Calculated properties

MACE-MPA-0 (machine-learned potential) run on hafnium germanate (space group P4/mmm) finished: conventional cell volume (6 atoms) = 61.15 Å³
PBE run on V2FeNi3Ga2 (space group Pn-3m) finished: conventional cell volume = 194.6 Å³, number of atoms in the cell = 16, volume per atom = 12.16 Å³
PBEsol run on SrCuGe (space group P6̄m2) finished: conventional cell volume = 68.11 Å³, number of atoms in the cell = 3
PBEsol run on Fe₅Pt₂PdNi₂ (space group P4/mmm) finished: conventional cell volume (Z = 1) = 123.7 Å³, volume per atom = 12.37 Å³
LDA run on MoSeTe (space group P63mc) finished: conventional cell volume (6 atoms) = 128.2 Å³
PBE run on HfWN2 (space group P-6m2) finished: conventional cell volume = 50.84 Å³, number of atoms in the cell = 4
rev-vdW-DF2 run on CuCd(SeO₃)₂ (space group P2₁/c) finished: conventional cell volume (40 atoms) = 572.4 Å³
AM05 run on Ba₂CaAu (space group P4/mmm) finished: conventional cell volume (Z = 1) = 161.8 Å³
vdW-DF-cx run on yttrium oxybromide (space group P4/nmm) (remark: doubtful: it relaxed to a cell whose proportions differ from the given one's by over 8%) finished: conventional cell volume (Z = 2) = 116.3 Å³
HSE06 run on GaSiGe₂C₃N (space group Pm) finished: conventional cell volume (8 atoms) = 90.65 Å³
r²SCAN run on Mg₆Sb₃As (space group Cm) finished: conventional cell volume = 499.2 Å³, number of atoms in the cell = 20
LDA run on CrFePt6 (space group P4/mmm) finished: conventional cell volume (8 atoms) = 112.9 Å³